CaCd2NpO6 (R3) was studied in r2SCAN+U, where its total magnetic moment equals 1.0 μB per formula unit. Within DFT-PBEsol, FeMnPd5Pt (Pmmm) (remark: another spin order may be lower) is found to have a total magnetic moment of 8.74 μB per formula unit.